DFT results

Formula, Symmetry, System, Method, Remark, Formation energy from the elements [eV/atom], lab value
AlAuZr, No. 216, -, PBEsol, -, -0.6, -
CrB-type YSi, -, -, r²SCAN, -, -0.9, formation enthalpy = -135 kJ/mol (298 K)
BaH4O2BrCl, No. 8, -, PBEsol, -, -1.5, -
PaFr5O5, No. 12, -, r2SCAN+rVV10, -, -2.1, -
Rb2Li2SeTe, P4mm, -, WC, doubtful: it includes the strain energy of another functional's geometry, -1.1, -
Mg3S2Te, No. 71, -, PET-OMAD-S (machine-learned potential), -, -1.2, -
PdAsS, No. 60, -, HSE06+D3, -, -0.4, -
LaAsTe, No. 62, -, r2SCAN+D4, -, -1.5, -
Al3Pd4Hf, No. 166, -, MS-B86bl, doubtful: it includes the strain energy of another functional's geometry, -0.9, -
FeMo3V4, No. 123, -, r²SCAN, -, -0.1, -
ilmenite TiCoO3, -, -, vdW-DF2, -, -2.4, formation enthalpy = -291.5 kcal/mol (298 K)
GaAuSe2, No. 122, -, PBEsol, -, -0.3, -
Ni2PdZrSi4, No. 6, -, SevenNet-l3i5 (machine-learned potential), -, -0.6, -
AlNa3AsP, No. 12, -, r2SCAN+D3(BJ)-ATM, -, -0.7, -
VFeCoGa, F-43m, -, r²SCAN, -, -0.2, -
GaAg2ZnLa4, No. 166, R-3m order with 50% unlike pairs, r²SCAN, -, -0.4, -
MoZr2Si2, No. 127, -, r²SCAN, -, -0.8, -
Al3RuNb2, No. 166, -, r²SCAN, -, -0.5, -
PdPuOTe2, P4/nmm, -, r²SCAN, -, -1.6, -
Ti2TaC3, P-3m1, -, r²SCAN, -, -1.0, -
Ac3YO6, No. 148, -, r²SCAN, -, -3.7, -
ordered Cs0.5Na0.5ZnAs0.5P0.5, No. 6, 2 + 2 superlattice, r²SCAN, -, -0.5, -
Sn16Zn15AuSb32, No. 81, -, PBEsol, -, 0.0, -
LaAg2Au2In, Imm2, -, HSE06, -, -0.4, -